First-principles data

Q: What does r2SCAN+rVV10 with HSE06 band edges give for orthorhombic Pb2OClF (010) on a cubic barium stannate (100) substrate?
A: The valence band offset (film relative to the substrate) is -0.129 eV and the conduction band offset (film relative to the substrate) is 0.623 eV.

Task: estimate the r2SCAN+rVV10 with HSE06 band edges result for ilmenite-type calcium stannate (0001) on a hexagonal barium nickelate (10-10) substrate.
Answer: valence band offset (film relative to the substrate) 0.307 eV and conduction band offset (film relative to the substrate) 1.91 eV

Task: estimate the r2SCAN+rVV10 result for BiAtCl4 in No. 15.
Answer: energy above the convex hull 76 meV atom⁻¹, ρ 3.94 g/cm³ and formation energy with SOC -0.818 eV atom⁻¹

Task: estimate the r2SCAN+rVV10 result for Ir2SnSe5 in No. 10.
Answer: calculated VBM–CBM gap 0.7 eV